formula  symmetry  theory  remark  result
PbFCl-type lanthanum fluorosulfide  -  DFT (r2SCAN)  -  cell volume V (Z = 2) 114.6 Å³
CuOBr  Pna21, no. 33  HSE06+D3(BJ)  -  cell volume V 928.2 Å³; number of atoms in the cell 48
Sr3Cu2Sc2O5S2  I4/mmm, no. 139  DFT (r2SCAN)  -  cell volume V 428.7 Å³; number of formula units Z 2
GdHBr  R-3m, no. 166  r2SCAN+rVV10  -  cell volume V (hexagonal axes) 374.6 Å³; number of atoms in the cell 18
Al2MoO6  P42/mnm, no. 136  DFT (r2SCAN)  -  cell volume V (18 atoms) 172.5 Å³
Au2Sb  Fm-3m, no. 225  hybrid DFT (HSE06)  -  cell volume V (Z = 4) 275.4 Å³
AgCr2BiCl8  I422, no. 97  hybrid DFT (HSE06)  not the ground state  cell volume V 576.0 Å³; number of atoms in the cell 24
V2OsBe3  P63/mmc, no. 194  DFT (r2SCAN)  -  cell volume V 132.8 Å³; number of formula units Z 2
Ba2Ru3O10  C2/m, no. 12  DFT (r2SCAN)  -  cell volume V (Z = 2) 429.3 Å³
Tl2SiS4  P-1, no. 2  r2SCAN+rVV10  -  cell volume V (Z = 2) 363.0 Å³; volume per atom 25.93 Å³
GdYN2  P4/mmm, no. 123  DFT (PBEsol)  -  cell volume V 58.46 Å³; number of formula units Z 1
WTi3C4  Pmm2  DFT (PBEsol)  -  cell volume V 83.88 Å³; number of atoms in the cell 8; volume per atom 10.49 Å³
VRuF6  R-3, no. 148  r2SCAN+rVV10  -  cell volume V (hexagonal axes) 284.0 Å³; number of formula units Z 3
LaNi4Ge  Cmmm, no. 65  DFT (LDA)  -  cell volume V 166.1 Å³; number of atoms in the cell 12
YInAl2As4  P4/mmm, no. 123  DFT (PBEsol)  -  cell volume V 168.5 Å³; number of atoms in the cell 8
ZrGe  Fm-3m  DFT (PBEsol)  -  cell volume V (Z = 4) 158.7 Å³